wurtzite copper(I) iodide (space group P63mc) by r2SCAN+rVV10 → number of electrons in occupied 3d states per Cu atom 9.9, VBM-referenced center of mass of the occupied Cu 3d partial DOS -1.86 eV, number of electrons in occupied 5p states per I atom 5.4, VBM-referenced center of mass of the occupied I 5p partial DOS -4.14 eV
orthorhombic Co5IrGa6 (space group Cmmm) by DFT-r2SCAN → number of electrons in occupied 3d states per Co atom 8.0, Co 3d-band center vs. E_F (occupied states) -1.78 eV, number of electrons in occupied 5d states per Ir atom 8.1, Ir 5d-band center vs. E_F (occupied states) -3.39 eV, number of electrons in occupied 4s states per Ga atom 1.0, Ga 4s-band center vs. E_F (occupied states) -7.91 eV
L12 TiPd3 (space group Pm-3m) by DFT-r2SCAN → number of electrons in occupied 3d states per Ti atom 2.7, Ti 3d-band center vs. E_F (occupied states) -3.12 eV, number of electrons in occupied 4d states per Pd atom 9.3, Pd 4d-band center vs. E_F (occupied states) -3.84 eV
Li2TlRhF6 (space group C2/c) by DFT-r2SCAN → number of electrons in occupied 6s states per Tl atom 1.8, VBM-referenced center of mass of the occupied Tl 6s partial DOS -3.28 eV, number of electrons in occupied 6p states per Tl atom 0.4, VBM-referenced center of mass of the occupied Tl 6p partial DOS -4.18 eV, number of electrons in occupied 4d states per Rh atom 7.1, VBM-referenced center of mass of the occupied Rh 4d partial DOS -1.87 eV
triclinic K2Zn(NH2)4 (potassium tetraamidozincate) (space group P-1) by DFT-r2SCAN → number of electrons in occupied 3p states per K atom 6.0, VBM-referenced center of mass of the occupied K 3p partial DOS -12.91 eV, number of electrons in occupied 3d states per Zn atom 10, VBM-referenced center of mass of the occupied Zn 3d partial DOS -4.62 eV, number of electrons in occupied 2p states per N atom 4.5, VBM-referenced center of mass of the occupied N 2p partial DOS -3.19 eV
orthorhombic Sr2VO4 by r2SCAN+U → number of electrons in occupied 3d states per V atom 3.1, VBM-referenced center of mass of the occupied V 3d partial DOS -4.22 eV, number of electrons in occupied 2p states per O atom 5.1, VBM-referenced center of mass of the occupied O 2p partial DOS -4.19 eV
triclinic C38H8F20Mo2N2O8 (space group P-1) by r2SCAN+rVV10 → number of electrons in occupied 2p states per N atom 3.3, VBM-referenced center of mass of the occupied N 2p partial DOS -5.05 eV, number of electrons in occupied 1s states per H atom 0.6, VBM-referenced center of mass of the occupied H 1s partial DOS -7.03 eV, number of electrons in occupied 4d states per Mo atom 4.5, VBM-referenced center of mass of the occupied Mo 4d partial DOS -1.91 eV
MnSc2CrO6 (space group P21/c) by r2SCAN+U → number of electrons in occupied 3d states per Cr atom 4.1, VBM-referenced center of mass of the occupied Cr 3d partial DOS -2.35 eV, number of electrons in occupied 3d states per Mn atom 4.9, VBM-referenced center of mass of the occupied Mn 3d partial DOS -3.86 eV, number of electrons in occupied 3d states per Sc atom 1.2, VBM-referenced center of mass of the occupied Sc 3d partial DOS -3.72 eV
orthorhombic KLaMnTe3 (space group Cmcm) by r2SCAN+rVV10 → number of electrons in occupied 3p states per K atom 6.0, VBM-referenced center of mass of the occupied K 3p partial DOS -13.64 eV, number of electrons in occupied 5d states per La atom 1.9, number of electrons in occupied 4f states per La atom 0.2, VBM-referenced center of mass of the occupied La 4f partial DOS -0.83 eV, number of electrons in occupied 3d states per Mn atom 5.4
hexagonal Pr12Re5C15 (space group P-62m) by DFT-r2SCAN → number of electrons in occupied 5d states per Pr atom 2.0, Pr 5d-band center vs. E_F (occupied states) -2.93 eV, number of electrons in occupied 5d states per Re atom 5.6, Re 5d-band center vs. E_F (occupied states) -3.43 eV, number of electrons in occupied 2p states per C atom 3.2, C 2p-band center vs. E_F (occupied states) -3.65 eV
Li3BiO4 (space group P42/mnm) by DFT-r2SCAN → number of electrons in occupied 6s states per Bi atom 1.0, VBM-referenced center of mass of the occupied Bi 6s partial DOS -8.37 eV, number of electrons in occupied 6p states per Bi atom 1.1, VBM-referenced center of mass of the occupied Bi 6p partial DOS -3.67 eV, number of electrons in occupied 2p states per O atom 5.1, VBM-referenced center of mass of the occupied O 2p partial DOS -1.54 eV
monoclinic La6BiAs2Se3 (space group C2/m) by r2SCAN+rVV10 → number of electrons in occupied 5d states per La atom 2.0, number of electrons in occupied 4f states per La atom 0.2, La 4f-band center vs. E_F (occupied states) -2.23 eV, number of electrons in occupied 6s states per Bi atom 1.5, Bi 6s-band center vs. E_F (occupied states) -10.83 eV, number of electrons in occupied 6p states per Bi atom 3.6
Ta2GaC MAX phase (space group P63/mmc) by DFT-r2SCAN → number of electrons in occupied 5d states per Ta atom 3.9, Ta 5d-band center vs. E_F (occupied states) -3.73 eV, number of electrons in occupied 4s states per Ga atom 1.1, Ga 4s-band center vs. E_F (occupied states) -6.96 eV, number of electrons in occupied 4p states per Ga atom 2.2, Ga 4p-band center vs. E_F (occupied states) -3.58 eV
Cs2Al2Si3S10 (space group Fdd2) by r2SCAN+rVV10 → number of electrons in occupied 5p states per Cs atom 6.0, VBM-referenced center of mass of the occupied Cs 5p partial DOS -7.07 eV, number of electrons in occupied 3p states per Al atom 1.6, number of electrons in occupied 3p states per Si atom 2.2, number of electrons in occupied 3p states per S atom 4.7, VBM-referenced center of mass of the occupied S 3p partial DOS -2.05 eV
KBS2 (space group R-3c) by DFT-r2SCAN → number of electrons in occupied 3p states per K atom 6.0, VBM-referenced center of mass of the occupied K 3p partial DOS -12.97 eV, number of electrons in occupied 2p states per B atom 2.3, number of electrons in occupied 3p states per S atom 4.6, VBM-referenced center of mass of the occupied S 3p partial DOS -2.35 eV
CsNd(SeO3)2 (space group C2/c) by DFT-r2SCAN → number of electrons in occupied 5p states per Cs atom 6.0, VBM-referenced center of mass of the occupied Cs 5p partial DOS -6.20 eV, number of electrons in occupied 5d states per Nd atom 1.1, VBM-referenced center of mass of the occupied Nd 5d partial DOS -3.10 eV, number of electrons in occupied 4p states per Se atom 2.1, VBM-referenced center of mass of the occupied Se 4p partial DOS -4.63 eV
LuAuSi (space group P-6m2) by DFT-r2SCAN → number of electrons in occupied 3p states per Si atom 3.1, Si 3p-band center vs. E_F (occupied states) -4.04 eV
orthorhombic HfZr2NiRu2Al3 (space group Amm2) by DFT-r2SCAN → number of electrons in occupied 4d states per Ru atom 7.4, Ru 4d-band center vs. E_F (occupied states) -2.48 eV, number of electrons in occupied 3p states per Al atom 2.3, Al 3p-band center vs. E_F (occupied states) -3.02 eV
triclinic C24H10Br2F8N4 (space group P-1) by r2SCAN+rVV10 → number of electrons in occupied 2p states per C atom 2.6, VBM-referenced center of mass of the occupied C 2p partial DOS -5.31 eV, number of electrons in occupied 1s states per H atom 0.7, VBM-referenced center of mass of the occupied H 1s partial DOS -5.81 eV, number of electrons in occupied 2p states per N atom 3.4, VBM-referenced center of mass of the occupied N 2p partial DOS -3.84 eV
CuAlTeO6 (space group P42nm) by DFT-r2SCAN → number of electrons in occupied 5p states per Te atom 1.3, VBM-referenced center of mass of the occupied Te 5p partial DOS -6.07 eV, number of electrons in occupied 2p states per O atom 5.1, VBM-referenced center of mass of the occupied O 2p partial DOS -3.19 eV
rhombohedral RbIn2UBr6 (space group R3) by r2SCAN+U → number of electrons in occupied 4p states per Rb atom 6.0, VBM-referenced center of mass of the occupied Rb 4p partial DOS -11.38 eV, number of electrons in occupied 5s states per In atom 1.9, VBM-referenced center of mass of the occupied In 5s partial DOS -3.41 eV, number of electrons in occupied 5p states per In atom 0.8, number of electrons in occupied 6d states per U atom 1.7
monoclinic Y4AuAsTe2 (space group P2/m) by r2SCAN+rVV10 → number of electrons in occupied 4d states per Y atom 2.1, number of electrons in occupied 5d states per Au atom 9.5, Au 5d-band center vs. E_F (occupied states) -5.27 eV, number of electrons in occupied 4s states per As atom 1.5, As 4s-band center vs. E_F (occupied states) -11.11 eV, number of electrons in occupied 4p states per As atom 4.0
orthorhombic AgHg2PO4 (space group Pbam) by DFT-r2SCAN → number of electrons in occupied 2p states per O atom 5.1, VBM-referenced center of mass of the occupied O 2p partial DOS -3.42 eV
monoclinic Sc2Co2Sn (space group C2/c) by DFT-r2SCAN → number of electrons in occupied 3d states per Sc atom 1.9, Sc 3d-band center vs. E_F (occupied states) -1.82 eV, number of electrons in occupied 3d states per Co atom 7.9, Co 3d-band center vs. E_F (occupied states) -1.95 eV, number of electrons in occupied 5s states per Sn atom 1.4, Sn 5s-band center vs. E_F (occupied states) -8.23 eV